Computed values

[r²SCAN] BaSrMgWO6 (space group F-43m, cubic): highest phonon frequency = 839 cm-1, mean phonon frequency = 325 cm-1, Debye temperature of the mean phonon frequency = 623 K, widest phonon gap = 91 cm-1, zero point energy = 60.4 meV/atom, isochoric specific heat at 298 K = 0.373 J/(g K)
[r²SCAN with HSE06 band edges] russellite BWO, N_O, at (0.23, 0.27, 0.85), Wyckoff 4a (remark: further charges may be stable): zero phonon line (electron capture at charge 0) = 2.23 eV, relaxation energy (electron capture at charge 0) = 0.89 eV, mean phonon energy (electron capture at charge 0) = 66 meV, lower bound on the Huang Rhys factor (electron capture at charge 0) = 13.6, classical barrier to nonradiative capture (electron capture at charge 0) = 0.51 eV, emission peak if radiative (electron capture at charge 0) = 1.34 eV
[r²SCAN] TbAu3Al7 (space group R-3c, rhombohedral): colour CIELAB (L*) = 81, colour CIELAB (a*) = 0.00, colour CIELAB (b*) = 1, colour CIELAB (C*) = 1
[LDA (VWN)] IrCo5 (space group P-62m, hexagonal): density of states within about 0.2 eV of the Fermi level = 1.379 states/eV per atom, spin polarisation near the Fermi level = 4.34 %, largest spin moment on one atom = 1.613 μB
[r²SCAN] Mn5Pt6Ga (space group Immm, orthorhombic): formation energy = -0.73 eV per atom
[HSE] Y3Al5O12 garnet, Cr_Y (remark: further charges may be stable): zero phonon line (hole capture at charge -1) = 3.84 eV, relaxation energy (hole capture at charge -1) = 1.64 eV, mean phonon energy (hole capture at charge -1) = 51 meV, lower bound on the Huang Rhys factor (hole capture at charge -1) = 32.5, classical barrier to nonradiative capture (hole capture at charge -1) = 0.74 eV, emission peak if radiative (hole capture at charge -1) = 2.20 eV
[r²SCAN] Sc3Hf4NbN8 (space group R-3m, rhombohedral): colour CIELAB (L*) = 89, colour CIELAB (a*) = -6, colour CIELAB (b*) = 43, colour CIELAB (C*) = 43
[r²SCAN] In4Se5 (space group I4/m, tetragonal), (321) surface plane: work function = 4.46 eV
[r²SCAN] SrPt3Ge (space group P4/nmm, tetragonal): states at Fermi level with spin-orbit coupling = 0.29 per eV per atom
[r²SCAN] Co3IrPt4 (space group Pmma, orthorhombic): volume = 13.8 Å³ per atom
[r²SCAN] SmNiSb2 (space group P4/nmm, tetragonal), 121Sb Mössbauer spectrum: mean isomer shift against InSb = 0.23 mm/s
[r²SCAN] UNpFeIr (space group F-43m): sizes of spin moments (with spin-orbit coupling, U) = 1.20 μB, sizes of spin moments (with spin-orbit coupling, Np) = 2.87 μB, sizes of spin moments (with spin-orbit coupling, Fe) = 2.63 μB, sizes of spin moments (with spin-orbit coupling, Ir) = 0.23 μB, net spin moment (with spin-orbit coupling) = 1.95 μB per formula unit
[r²SCAN] ZrNi9Al2 (space group P4/mmm, tetragonal): states at the Fermi level per eV per atom of its element (Zr 4d) = 0.20, states at the Fermi level per eV per atom of its element (Ni 3d) = 0.68, states at the Fermi level per eV per atom of its element (Al 3p) = 0.096
[r²SCAN] Na4ScSbO6 (space group C2, monoclinic), at a temperature of 300 K: cubic forces at classical thermal displacements percent of harmonic = 17, four phonon percent of heat carrying phonons scattering = 14, tunnelling percent of conductivity = 6
[r²SCAN+rVV10] C5H7N3OS2 (space group P-1, triclinic): energy above hull = 212 meV/atom, cohesive energy = 4.49 eV/atom, density = 1.71 g/cm³
[GGA-PBEsol] Nb4V2C3 (space group P31m, trigonal): lowest optical phonon at the zone centre (negative if imaginary) = 166.9 cm⁻¹, resistivity from phonons at 300 K (in the basal plane) = 47.02 μΩ cm, resistivity from phonons at 300 K (along c) = 41.22 μΩ cm, electron-phonon coupling constant λ = 0.390, electrons' mean free path at 300 K = 5.413 nm